With r²SCAN, we obtain for cubic PtCd<sub>7</sub> intermetallic (Fm-3m) a mean NN distance of 3.036 Å, a cell parameter a of 8.587 Å and an average of the 12 shortest interatomic distances from the Cd site of 3.036 Å.
Calculations on triclinic gold molybdenum oxide Au<sub>2</sub>Mo<sub>2</sub>O<sub>7</sub> (P-1) with PBEsol (remark: doubtful) yield a mean NN distance of 1.838 Å, a b-axis length of 7.109 Å and a c-axis length of 8.468 Å.
Calculations on trigonal Zn<sub>5</sub>MgS<sub>3</sub>Se<sub>3</sub> (P3m1) (in the CdZn<sub>5</sub>S<sub>3</sub>Se<sub>3</sub> lattice) with r²SCAN yield a mean NN distance of 2.402 Å and an average of the 4 shortest interatomic distances from the Mg site of 2.448 Å.
Calculations on cubic cobalt germanide Co<sub>3</sub>Ge (Pm-3m) with r²SCAN yield a mean NN distance of 2.540 Å, a cell parameter a of 3.592 Å and an average of the 12 shortest interatomic distances from the Co site of 2.540 Å.
Calculations on tetragonal lanthanum platinum germanide LaPt<sub>2</sub>Ge<sub>2</sub> (I4/mmm) (in the LaNi<sub>2</sub>Ge<sub>2</sub> lattice) with r²SCAN yield a mean NN distance of 2.566 Å and an average of the 4 shortest interatomic distances from the Pt site of 2.460 Å.
With r²SCAN, we obtain for the (110) surface of CaY8 (I4/mmm) (15.0 Å film) a mean NN distance of 3.477 Å, a slab thickness d between the centres of the outermost atoms of 12.61 Å and a shortest nearest-neighbor distance of 3.402 Å.
With HSE06, we obtain for triclinic Cu<sub>3</sub>As<sub>2</sub>O<sub>8</sub> (P-1) (under uniaxial strain of -2.25% in the [100] direction, other dimensions fixed) (remark: not the ground state) a mean NN distance of 1.733 Å, a shortest bond length from As to its first coordination sphere of 1.653 Å and a largest As–ligand distance in the first coordination shell of 1.712 Å.
Calculations on trigonal Ti<sub>3</sub>HfGe<sub>2</sub>C<sub>6</sub> (P3m1) (in the HfTi<sub>3</sub>Si<sub>2</sub>C<sub>6</sub> lattice) with r²SCAN yield a mean NN distance of 1.995 Å and an average of the 4 shortest interatomic distances from the Ge site of 1.984 Å.
Calculations on a film with its surfaces parallel to the (110) planes of MgZr<sub>2</sub>Pt intermetallic (thickness of about 12 Å, with substitution of the outermost Mg by Ca) with PBEsol yield a mean NN distance of 2.821 Å, a distance between the outermost atomic planes of 10.91 Å and a first-neighbor distance from a substitutional site to the film's host atoms of 3.028 Å.
With HSE06, we obtain for the monoclinic YSbS<sub>3</sub> (0 1 0) surface (P2<sub>1</sub>/m) (10.1 Å thick) a mean NN distance of 2.542 Å, a slab thickness d between the centres of the outermost atoms of 8.478 Å and a shortest nearest-neighbor distance of 2.422 Å.
Calculations on a two-dimensional crystal of monoclinic CoSeBr (C2/m) (1L nanosheet) with r2SCAN+rVV10 yield a mean NN distance of 2.369 Å, a distance between the outermost atomic planes of 2.823 Å, a cell parameter a of 3.427 Å and a b-axis length of 6.134 Å.
With r²SCAN, we obtain for a (10-10)-oriented surface of hexagonal HfNiAl intermetallic (P-62m) (11.8 Å thick) a mean NN distance of 2.517 Å, a slab thickness d between the centres of the outermost atoms of 10.48 Å and a shortest nearest-neighbor distance of 2.407 Å.
With r2SCAN+D3(BJ), we obtain for ε-InSe (P-6m2) (+2.4% biaxial strain in the (0001) plane, other dimensions held) a mean NN distance of 2.671 Å, a shortest bond length from In to its first coordination sphere of 2.671 Å and a largest In–ligand distance in the first coordination shell of 2.800 Å.
With HSE06, we obtain for the (010) surface of GaNbO4 (Pnc2) (4.7 Å film) a mean NN distance of 1.796 Å, a slab thickness d between the centres of the outermost atoms of 4.800 Å and a shortest nearest-neighbor distance of 1.685 Å.
Calculations on Z phase (CrNbN) (under +1.5% shear between [100] and [001]) with r²SCAN yield a mean NN distance of 2.074 Å, a shortest bond length from Cr to its first coordination sphere of 2.037 Å and a largest Cr–ligand distance in the first coordination shell of 2.037 Å.
Calculations on HfV2Rh9 (P-3m1) (+1.6% biaxial strain in the (0001) plane, other dimensions held) with r²SCAN yield a mean NN distance of 2.676 Å, a shortest bond length from V to its first coordination sphere of 2.671 Å and a largest V–ligand distance in the first coordination shell of 2.749 Å.